DFT results

| Crystal | Symmetry | Method | Result |
|---|---|---|---|
| NiAs-type IrSb | - | PBE | unit cell volume (4 atoms) 80.04 Å³ |
| monoclinic Cu3BrI2 | Cc, #9 | vdW-DF | unit cell volume (Z = 4) 680.2 Å³; volume per atom 28.34 Å³ |
| monoclinic Cr3Fe2Bi3Pb4O16 | C2, #5 | r²SCAN+U | unit cell volume 835.0 Å³; number of formula units Z 2 |
| orthorhombic VScSiGe | Pmc2_1, #26 | PBEsol | unit cell volume (8 atoms) 124.8 Å³ |